Calculated properties

Mg₃Pt₂Al (Fd3̄m); r2SCAN meta-GGA; elastic shear modulus 54.5 GPa; Young's modulus E 140 GPa; negative ratio of transverse to axial strain 0.29; ρ 7.90 g/cm^3; bulk modulus B 109 GPa; elastic anisotropy (universal index) 0.03
Mg₃Ru₂ (110) (P4₁32), top layer 2 Mg, then Mg, 2 Mg and 2 Ru; r2SCAN meta-GGA; work function φ 3.5 eV
NbWMo₁₄ (P4/mmm), neutral Nb on the Mo site (site 2 of 5), 32-atom cell; HSE06 hybrid DFT; DOS within ~0.4 eV of EF 0.409 states/eV per atom
orthorhombic Ru₂Si₃; SCAN; theoretical smallest valence-to-conduction band separation at the same k-point 0.63 eV [lab value: band gap = 0.7 eV (orthorhombic, bulk sample, from intrinsic conduction, high-temperature resistivity)]
Ti₆Al₂C (Fm3̄m); r2SCAN meta-GGA; imaginary part of the dielectric constant due to interband transitions at 0.5 eV 91; imaginary part of the dielectric constant due to interband transitions at 0.75 eV 43; imaginary part of the dielectric constant due to interband transitions at 1 eV 20; imaginary part of the dielectric constant due to interband transitions at 1.25 eV 20; imaginary part of the dielectric constant due to interband transitions at 1.5 eV 25; imaginary part of the dielectric constant due to interband transitions at 2 eV 18
SrFeCoP₂ (I4̄m2); DFT (PBEsol); ρ 5.540 g/cm^3; mean distance to the closest neighbouring atom 2.372 angstrom; a-axis length 3.707 angstrom; lattice parameter c 11.53 angstrom; avg. NN distance at the Sr site (20 neighbors) 3.370 angstrom
La₂Pd₅P₂ (P4/mmm); r2SCAN meta-GGA; formation enthalpy -1.0 eV per atom
SrRhAs (P6₃/mmc), neutral vacant As site, 24-atom cell, from the pure elements; PET-OMat-S (machine-learned potential); E_form 2.9 eV